Simulation summary

Compound; Symmetry; Method; Result
MnAl; P4/mmm; BEEF-vdW; unit cell volume (2 atoms) 25.57 Å³
K4Li3AgTi2S8; P1; r2SCAN; "unit cell volume (18 atoms) 440.2 Å³; volume per atom 24.46 Å³"